Computed values

Q: What does r²SCAN+rVV10 give for the Mg₃SSe₂ (0 1 0) surface (space group Cc) (d_slab = 18.6 Å)?
A: The surface ionization potential (IP) is 6.4 eV.

Q: What does r²SCAN+rVV10 give for C₂₀H₂₄N₄O₈ (space group P1̄)?
A: The average partial charge on carbon by Bader partitioning is 0.49 e, the average partial charge on hydrogen by Bader partitioning is 0.23 e, the average partial charge on oxygen by Bader partitioning is -1.26 e and the average partial charge on nitrogen by Bader partitioning is -1.36 e.

Q: What does DFT (r2SCAN) give for SrAlF₆ (space group Fm3̄m)?
A: The total magnetic moment per atom is 0.1 μB per atom.

Q: What does DFT (r2SCAN) give for V₆NiPt (space group Pm3̄)?
A: The elastic tensor component C11 is 399 GPa, the elastic tensor component C12 is 109 GPa and the elastic tensor component C44 is 86.8 GPa.

Task: estimate the r²SCAN+U result for V4O9 (space group Cmmm).
Answer: electron effective mass me* along the c direction 0.40 mₑ and electron effective mass along the a axis 15 mₑ

Task: estimate the Boltzmann equation in PET-MAD, on a structure that the potential relaxed and DFT didn't result for RuTeS (space group P2₁3) (temperature: 300).
Answer: average phonon thermal conductivity at 300 K from Boltzmann transport with an ML potential 13.93 W/m·K, maximum directional lattice thermal conductivity κ_lat at T = 300 K (BTE with MLIP force constants) 13.93 W/m·K, lattice thermal conductivity along the least conductive direction at 300 K (BTE, machine-learned potential) 13.93 W/m·K, κph anisotropy ratio (max/min, 300 K, MLFF + BTE) 1.00, average lattice thermal conductivity without isotope scattering at 300 K from the Boltzmann transport equation with a machine-learned interatomic potential 14.59 W/m·K and MLIP-predicted mean relative line width of the phonon modes at 300 K from the Peierls-Boltzmann equation 0.37 %

Task: estimate the r²SCAN+rVV10 result for a-As30Te26Se20S24 (remark: a learned potential made the glass).
Answer: density 4.40 g/cm3

Task: estimate the r²SCAN+rVV10 result for CoBTe₃ (space group R3̄).
Answer: total magnetic moment per atom 0.0 μB per atom

Task: estimate the DFT (r2SCAN) result for YScZn (space group P6₃/mmc).
Answer: density of states at the Fermi level 0.24 per eV per atom

Task: estimate the PBEsol+DMFT at 600 K with a fixed double counting, paramagnetic result for Ti₄ZnN₂ (space group Cmcm).
Answer: computed paramagnetic-phase band gap from dynamical mean-field theory 0.0 eV, effective mass enhancement from dynamical mean-field theory 1.18, DMFT Sommerfeld coefficient Cel/T per formula unit 6.7 mJ/(mol K²), max. local √⟨m_z²⟩ (DMFT) 1.60 μB and maximum persistent local moment μ_loc (one Cartesian component, paramagnetic DMFT) 0.11 μB

Q: What does DFT (r2SCAN) give for Fe3Ni20B6 (space group Fm-3m)?
A: The Fe 3d projected DOS at the Fermi level (states/eV per Fe atom) is 0.48, the Ni 3d projected DOS at the Fermi level (states/eV per Ni atom) is 0.54 and the B 2p projected DOS at the Fermi level (states/eV per B atom) is 0.22.

Q: What does DFT-LDA give for a V_La[0] center (15-fold site) in La₂AlSi (space group Pmc2₁) (32 atoms/cell)?
A: The density of electronic states g(E) within roughly 0.4 eV on either side of the Fermi level is 0.903 states/eV per atom.

Task: estimate the hybrid DFT (HSE06) result for Gd2Mn2O7 (space group Fd-3m).
Answer: maximum magnitude of the atomic-sphere moment μ(Gd) 6.82 μB and maximum magnitude of the atomic-sphere moment μ(Mn) 2.74 μB

Task: estimate the r²SCAN+rVV10 result for yttrium thiophosphate (YPS₄) (space group P2₁/c).
Answer: elastic tensor component C11 30.2 GPa, elastic tensor component C12 15.1 GPa, elastic tensor component C13 22.2 GPa, elastic tensor component C22 64.0 GPa, elastic tensor component C23 10.8 GPa and elastic tensor component C33 50.7 GPa

Task: estimate the DFT (r2SCAN) result for K4U3O8(AsO4)2 (space group P21/c).
Answer: energy above the hull (EAH) 0.0 meV atom⁻¹, atomization energy per atom 5.43 eV per atom, density 5.07 g/cm3 and SOC-corrected formation energy -2.608 eV per atom

Q: What does DFT (PBEsol) give for NaPSe2 (space group R-3m)?
A: The enthalpy of formation is -0.4 eV per atom.

Q: What does DFT (r2SCAN) give for Al₆AsP₅ (space group C2)?
A: The high-frequency dielectric constant ε∞ (r2SCAN) is 7.47.

Q: What does hybrid DFT (HSE06) give for Ag 3d5/2 in delafossite silver indium oxide (space group R3̄m)?
A: The binding energy with respect to the top of the valence band is 364.77 eV.

Task: estimate the HSE06 + SOC result for hole-type charge carriers in Zn₂GeF₆ (space group P3̄1m).
Answer: Seebeck coefficient at 900 K and a carrier concentration of 1e+18 cm⁻³ 724 uV/K, Seebeck coefficient at 900 K and a carrier concentration of 1e+19 cm⁻³ 526 uV/K, Seebeck coefficient at 900 K and a carrier concentration of 1e+20 cm⁻³ 331 uV/K and Seebeck coefficient at 900 K and a carrier concentration of 1e+21 cm⁻³ 156 uV/K

Task: estimate the r²SCAN+rVV10 result for 121Sb Mössbauer spectroscopy of Ba₂SrSb₂ (space group P2₁/c).
Answer: average Mössbauer isomer shift (IS) referenced to InSb 1.13 mm/s

Task: estimate the DFT (r2SCAN) result for SrLa₂Co (space group R3̄m).
Answer: ħω_p 2.80 eV, rms Fermi velocity ⟨v_F²⟩^(1/2) 3.87 ×10⁵ m/s, figure of merit ρ0λ 26.3 ×10⁻¹⁶ Ω m² and transport spin polarization 19 %

Q: What does DFT (r2SCAN) give for BaCaAu₁₀ (space group Pmmm)?
A: The C_abs/V of a small sphere in water (400–700 nm) is 28 μm²/μm³ and the C_abs/V of a small sphere in water (700–1350 nm) is 6.4 μm²/μm³.

Task: estimate the DFT (r2SCAN) result for WMo₃ (space group Cmcm).
Answer: ⟨ε2^inter⟩ (800–2500 nm) 23

Task: estimate the DFT (r2SCAN) result for Heᵢ diffusion in cuprite cuprous oxide (charge state 0).
Answer: three-dimensional migration energy 0.03 eV